Calculated properties

With PBEsol, we obtain for MnZnSe2 [Cm] a unit cell volume of 182.9 Å³, a number of atoms in the cell of 8 and a volume per atom of 22.86 Å³.
With r2SCAN, we obtain for GdHg [Pm-3m] a unit cell volume (2 atoms) of 51.94 Å³ and a volume per atom of 25.97 Å³.
Calculations on PtGeS [Pca21] with r²SCAN+rVV10 yield a unit cell volume (12 atoms) of 203.3 Å³.
With PBEsol, we obtain for Ba3TaN3 [Cmcm] a unit cell volume (Z = 4) of 631.0 Å³.